| Compound | Space group | Method | Coefficient of linear thermal expansion α_L at 300 K, averaged over directions (HSE06 hybrid functional) [ppm/°C] | Average linear CTE (300–1000 K, HSE06) [ppm/°C] | HSE06 Grüneisen parameter γ at 300 K | HSE06 thermal pressure coefficient at 300 K [MPa/K] | Reuss bulk modulus B_R at 300 K (HSE06) [GPa] | Heat capacity at constant pressure at 300 K by HSE06 [J/(mol K)] |
|---|---|---|---|---|---|---|---|---|
| CrBa3N3 | P6_3/m, #176 | first-order quasi-harmonic phonons in HSE06 (with r²SCAN's k-mesh correction) | 12.6 | 12.66 | 0.50 | 0.73 | 17.4 | 147.0 |